| Compound | Symmetry | Method | Result |
|---|---|---|---|
| TiZrHf4N4 | P2/m, #10 | r²SCAN | unit cell volume 135.5 Å³; number of atoms in the cell 10; volume per atom 13.55 Å³ |
| IrCaNaH6 | F-43m, #216 | r²SCAN | cell volume (36 atoms) 369.3 Å³; volume per atom 10.26 Å³ |
| MgPbSrO2ICl | Cm, #8 | HSE | unit cell volume 332.7 Å³; number of atoms in the cell 14; volume per atom 23.76 Å³ |
| RbAu | Pm-3m | r²SCAN | volume of the unit cell 68.89 Å³; number of formula units Z 1; volume per atom 34.45 Å³ |
| GaNi2Co | P4/mmm, #123 | TM | cell volume V (Z = 1) 44.56 Å³ |
| Sr2BaS3 | C2/m, #12 | PBEsol+SOC | unit cell volume (24 atoms) 679.0 Å³ |
| LuInO3 | C2/m | MACE-MPA-0 (machine-learned potential) | volume of the conventional unit cell (Z = 4) 277.9 Å³ |
| SnAu2Pd2 | I4/mmm, #139 | optB88-vdW | cell volume V 176.1 Å³; number of atoms in the cell 10 |
| CuCrTiO4 | C2/m | r²SCAN+U | cell volume V 361.8 Å³; number of formula units Z 4 |
| ZnCu5Se | P4/mmm, #123 | HSE | unit cell volume 98.67 Å³; number of formula units Z 1 |
| NpDy3Rb4S8 | R-3m, #166 | r²SCAN+rVV10 | conventional cell volume (hexagonal axes, 48 atoms) 1309 Å³; volume per atom 27.28 Å³ |
| Hg6SnS3Te4 | Cm, #8 | PET-MAD-S 1.6 (machine-learned potential) | unit cell volume (28 atoms) 866.1 Å³; volume per atom 30.93 Å³ |
| Mn3FeGe2O8 | Imma | PBE+U | conventional cell volume (Z = 4) 656.9 Å³ |
| Al2GaPd2 | P-3m1, #164 | GGA-PBEsol | volume of the unit cell (Z = 1) 79.15 Å³ |
| Zr3C2N | P-3m1, #164 | HSE | unit cell volume (6 atoms) 75.49 Å³; volume per atom 12.58 Å³ |
| NbNa3O8 | I-42m, #121 | SevenNet-l3i5 (machine-learned potential) | unit cell volume 326.3 Å³; number of atoms in the cell 24 |